Calculated properties

monoclinic MnMoSe₄ (Cm) by r2SCAN+rVV10 -> EFG V_zz (Mn) -2.08 ×10²¹ V/m², EFG asymmetry (Mn) 0.57, abs(C_Q) for Mn 16.6 MHz, highest NQR transition frequency for Mn 4.71 MHz, EFG V_zz (Mo) -7.07 ×10²¹ V/m², EFG asymmetry (Mo) 0.90
trigonal CSc₄ (P-3m1) by r2SCAN (remark: the magnetic order is undecided) -> maximum local magnetic moment 0.46 Bohr magnetons, μ_0M 0.15 T, abs(P(E_F)) 21 %, lowest energy among non-FM spin configurations, referenced to FM 0.0 meV per magnetic atom
Cs2SnICl3 (I4mm) by r2SCAN+rVV10 -> mean Bader basin volume V_Bader of Cs 40.6 Å^3, mean Bader basin volume V_Bader of Sn 21.3 Å^3, mean Bader basin volume V_Bader of I 58.6 Å^3, mean Bader basin volume V_Bader of Cl 35.1 Å^3
BaSr2Ge3O9 (P-1), at 600 K by r2SCAN -> lattice contribution to the thermal conductivity 1.0 W m⁻¹ K⁻¹, lattice thermal conductivity without isotope scattering 1.0 W m⁻¹ K⁻¹, lattice thermal conductivity at a grain size of 100 nm 0.95 W m⁻¹ K⁻¹, thermal diffusivity α (lattice only) 0.42 mm²/s, constant-volume heat capacity 2.47 MJ/(m³ K), heat-capacity-weighted anharmonic linewidth (% of frequency) 6.0
KAlS2 (C2), neutral K interstitial, 32-atom cell, from the pure elements by PBEsol -> E_form 0.36 eV
Mo2OF8 (C2/m) by r2SCAN+U+rVV10 (remark: elastically unstable) -> stiffness coefficient c44 -3.2 GPa, stiffness coefficient c55 16.8 GPa, stiffness coefficient c66 8.3 GPa, stiffness coefficient c15 7.9 GPa, stiffness coefficient c25 2.8 GPa, stiffness coefficient c35 -3.3 GPa
cubic Cu₃F₁₂KNa₄ (Im-3) by r2SCAN -> μ_0M 0.090 T, spin polarization at the Fermi level 100 %
La3PtCu2In3 (P-62m) by r2SCAN -> mean ε2 over 800–2500 nm (interband only, no Drude term) 33
La2Au4InGe3 (P-4m2) by r2SCAN -> bulk elastic modulus 95 GPa
Ru2Rh3Ag3 (Pmm2) by PBEsol -> density of states within about 0.2 eV of the Fermi energy 1.498 states/eV per atom, spin polarisation near the Fermi level -1.46 %, maximum local spin moment 0.257 Bohr magnetons
Sr9O7 (R-3m) by PBEsol -> net magnetization 0.00 Bohr magnetons per atom
tetragonal BiGa₂Sn₂ (P4/mbm) by r2SCAN+rVV10 -> worst-axis ρ_0λ 12.9 ×10⁻¹⁶ Ω m²
alpha-O₅V₂ (Pmmn) by r2SCAN+rVV10 with HSE06 band edges -> p-type Fermi-level pinning energy relative to the valence band maximum 1.91 eV, n-type doping limit below the CBM -0.38 eV
rhombohedral O₂RbY (R-3m) by r2SCAN -> crystallographic density D_x 5.02 g/cc, E_compound − E_competing phases -115 meV atom⁻¹, atomisation energy per atom 5.59 eV per atom
cubic CoNiP (F-43m) by r2SCAN -> lightness in the CIE L*a*b* color space 77, chroma (C*_ab) 8
Cr2S3 (P21/m), at 600 K by r2SCAN -> κ-weighted median phonon group velocity for transport along the least conductive direction 2.1 km s⁻¹, κ-weighted median phonon lifetime for transport along the least conductive direction 13 ps